Computed values

| Formula | Space group | Theory | Sommerfeld coefficient γ [mJ/(mol K²)] |
|---|---|---|---|
| TiPtIn | P-62m | PBEsol+DMFT | 8.265 |
| cubic CoAlSi | F-43m, cubic | PBEsol+DMFT | 5.352 |
| tetragonal Co<sub>4</sub>CuAl<sub>3</sub> | P4mm, tetragonal | PBEsol+DMFT | 120.80 |
| monoclinic Nb<sub>2</sub>V<sub>4</sub>N<sub>3</sub> | C2, monoclinic | PBEsol+DMFT | 14.040 |